alpha-quartz GeO2 (P3121) | r²SCAN+D4 | net moment per formula unit 0.00 μB
BaLu2ZnO5 (P4mm) | r²SCANh | net moment per formula unit 0.00 μB
Li5Pd3H5 (P4/mmm) | r2SCAN | magnetic moment per formula unit 0.00 μB
Mn2Co3NiAu2N (Fmm2) | PBEsol (remark: another spin order may be lower) | net moment 9.89 μB/formula unit
Sc2MgCu3 (P-3m1) | r2SCAN | net moment 0.00 μB/formula unit
LiSrN3 (C2/m) | PBE | net magnetic moment 0.00 μB per formula unit
Li5Pd6Pb3 (Cm) | r2SCAN | net magnetic moment 0.00 μB/formula unit
K3Ag3P2 (R-3m) | r²SCAN+rVV10 | magnetic moment 0.00 μB per formula unit
K3BiCd2O6 (C2/m) | r2SCAN | net moment 0.00 μB/formula unit
Y3FeCo8 (R-3m) | r2SCAN | magnetic moment per formula unit 13.10 μB
Heusler MnRh2Sn (Fm-3m) | LDA (remark: other calculations of this phase find no net moment) | total spin moment 4.57 μB per formula unit
CsMoBr3 (C2/c) | r²SCAN+U | net magnetic moment 0.00 μB/formula unit
Mn9Zn7Sb8 (Fm-3m) | PBE (remark: another spin order may be lower) | total magnetic moment 17.45 μB/formula unit
TlMnVF6 (P321) | r2SCAN (remark: another spin order may be lower) | magnetic moment 6.99 μB per formula unit
Cu4GaTaO8 (I-4m2) | PBEsol (remark: another spin order may be lower) | net magnetisation per formula unit 3.82 μ_B
AcN (Fm-3m) | r2SCAN | net magnetic moment 0.00 μB per formula unit
CoPt (Pmma) | PBEsol | magnetic moment 2.33 μB per formula unit
C3Se2Cl4 (P21/m) | r²SCAN+D4 | net magnetic moment 0.00 μB/formula unit
Ac6NiMn5O18 (P-3) | r²SCAN+U | total spin moment 21.0 μB per formula unit
Sr2HfRuO6 (I4/m) | SCAN | magnetic moment 0.00 μB per formula unit
Hf2TiVN4 (Cmmm) | PBEsol (remark: another spin order may be lower) | total magnetic moment 0.84 μB per formula unit
CsBi2F7 (Fm-3m) | r²SCAN+rVV10 | magnetic moment 0.00 μB/formula unit
L21 MnIr2Ga | HSE06 (remark: other calculations of this phase find no net moment) | total magnetic moment 4.32 μB/formula unit
Cr4Zn2CAs (P-3m1) | PBEsol (remark: another spin order may be lower) | net moment per formula unit 0.76 μB